DFT results

When RhSb (Pnma) is measured, the density is 10.27 g/cm³ (MnP type, bracketed value, consistent with X-ray cell). Within r2SCAN, RhSb (#62) is found to have a volumetric mass density of 10.01 g/cm^3, an energy above the convex hull of competing phases of -69 meV atom⁻¹, an E<sub>coh</sub> per atom of 4.52 eV atom⁻¹ and an electronic density of states at the Fermi level N(E<sub>F</sub>) of 0.37 per eV per atom. In experiments on MnO2 (pyrolusite, P42/mnm), the density is 5 g/cm³ (specific gravity). MnO2 (P2/m) was studied in r²SCAN+U, where its volumetric mass density equals 4.85 g/cm^3 and its energy above the convex hull of competing phases equals 17 meV atom⁻¹. Within r2SCAN, BaLaFe2O6 (P4/mmm) is found to have a volumetric mass density of 6.66 g/cm^3, an energy above the convex hull of competing phases of 12 meV atom⁻¹, an E<sub>coh</sub> per atom of 5.75 eV atom⁻¹ and an electronic density of states at the Fermi level N(E<sub>F</sub>) of 0.16 per eV per atom. Within r2SCAN, orthorhombic TlPSe2S (#71) is found to have a volumetric mass density of 5.08 g/cm^3, an energy above the convex hull of competing phases of 8 meV atom⁻¹ and an E<sub>coh</sub> per atom of 3.01 eV atom⁻¹. Within r2SCAN, Ti<sub>3</sub>Os (#223) is found to have a volumetric mass density of 8.87 g/cm^3, an energy above the convex hull of competing phases of 120 meV atom⁻¹, an E<sub>coh</sub> per atom of 5.86 eV atom⁻¹ and an electronic density of states at the Fermi level N(E<sub>F</sub>) of 1.12 per eV per atom. Within r²SCAN+rVV10, Na<sub>4</sub>O(OH)<sub>2</sub> (#55) is found to have a volumetric mass density of 2.15 g/cm^3, an energy above the convex hull of competing phases of 46 meV atom⁻¹ and an E<sub>coh</sub> per atom of 3.37 eV atom⁻¹. Within r²SCAN+U, CoFe<sub>3</sub>Al<sub>2</sub>O<sub>8</sub> (#44) is found to have a volumetric mass density of 4.74 g/cm^3 and an energy above the convex hull of competing phases of 25 meV atom⁻¹. Li<sub>7</sub>Mn<sub>5</sub>As<sub>6</sub> (#21) was studied in PBE, where its volumetric mass density equals 4.05 g/cm^3, its energy above the convex hull of competing phases equals 43 meV atom⁻¹, its E<sub>coh</sub> per atom equals 3.14 eV atom⁻¹ and its electronic density of states at the Fermi level N(E<sub>F</sub>) equals 0.35 per eV per atom.